Compound  Space group  Case  Theory  Remark  Defect formation enthalpy ΔH_f [eV]
Zr₃NO  R3̄, No. 148  neutral V_Zr center, 30-atom cell, from the pure elements  DFT-r2SCAN  -  3.23
In4PAs2Sb  P-42m  neutral In-on-P antisite, 32-atom cell, from the pure elements  DFT-r2SCAN  -  2.00
Cd₅Zn₂S₇  Cm, No. 8  neutral V_S center (site 4 of 7), 28-atom cell, from the pure elements  DFT-HSE06  doubtful: it includes the strain energy of another functional's geometry  2.83
HgZn2SSe2  Pm  neutral Hg-on-S antisite (next to 3 Hg and 1 Zn), 24-atom cell, from the pure elements  DFT-PBEsol  -  2.10
CaPd₂Ge₂  I4/mmm, No. 139  neutral V_Ca center, Ca-rich  DFT-r2SCAN  -  3.49
SrGaAlSe₄  P4/nbm, No. 125  neutral V_Al center, Al-rich  r2SCAN+rVV10  -  5.09
SrRu₂IrGa₄  R3̄m, No. 166  neutral V_Ga center (4-fold site), 32-atom cell, from the pure elements  DFT-r2SCAN  -  2.34
Cd₄ZnSe₄Te  Cm, No. 8  neutral V_Se center (site 2 of 4), 30-atom cell, from the pure elements  DFT-r2SCAN  -  2.99
HfPd₂In  P4/mmm, No. 123  neutral Hf_Pd center, 32-atom cell, from the pure elements  DFT-PBEsol  -  1.41
InAl4P5  I-4m2  neutral In vacancy, 50-atom cell, from the pure elements  DFT-HSE06  doubtful: it includes the strain energy of another functional's geometry  4.83
FeCo₂B  Pnma, No. 62  neutral V_Co center, Co-rich  DFT-r2SCAN  -  1.58
In2SnSe4  C2/m  neutral In vacancy, In-rich  r2SCAN+rVV10  -  1.83
La₄InCl₅  C2/m, No. 12  neutral V_La center (next to 4 Cl and 2 In), 30-atom cell, from the pure elements  SevenNet-0 (machine-learned potential)  doubtful  0.13
Ca3YAl8  P3m1  neutral B interstitial, 36-atom cell, from the pure elements  r2SCAN-L  doubtful: it includes the strain energy of another functional's geometry  1.20
MgYSc2Cu4  R-3m  neutral B interstitial, 32-atom cell, from the pure elements  PET-MAD-S 1.6 (machine-learned potential)  -  0.51
HgPt₂S₃  P3̄m1, No. 164  neutral V_S center, S-rich  DFT-r2SCAN  -  2.33